At the r²SCAN level, LaMgCuGa (space group F-43m) shows an imaginary part of the dielectric constant due to interband transitions at 3 eV of 16 and an imaginary part of the dielectric constant due to interband transitions at 5 eV of 7.6. According to r²SCAN, Ca$_{3}$Pt$_{7}$Si$_{4}$ (space group C2/m) has an imaginary part of the dielectric constant due to interband transitions at 0.5 eV of 69, an imaginary part of the dielectric constant due to interband transitions at 0.75 eV of 40, an imaginary part of the dielectric constant due to interband transitions at 1 eV of 29, an imaginary part of the dielectric constant due to interband transitions at 1.25 eV of 27, an imaginary part of the dielectric constant due to interband transitions at 1.5 eV of 24 and an imaginary part of the dielectric constant due to interband transitions at 2 eV of 16. At the r²SCAN level, LaAgHg (space group P-6m2) shows an imaginary part of the dielectric constant due to interband transitions at 0.5 eV of 71, an imaginary part of the dielectric constant due to interband transitions at 0.75 eV of 58, an imaginary part of the dielectric constant due to interband transitions at 1 eV of 41, an imaginary part of the dielectric constant due to interband transitions at 1.25 eV of 28, an imaginary part of the dielectric constant due to interband transitions at 1.5 eV of 26 and an imaginary part of the dielectric constant due to interband transitions at 2 eV of 11. At the r²SCAN level, ZrTa$_{2}$Ga (space group Cmcm) shows an imaginary part of the dielectric constant due to interband transitions at 3 eV of 13 and an imaginary part of the dielectric constant due to interband transitions at 5 eV of 11.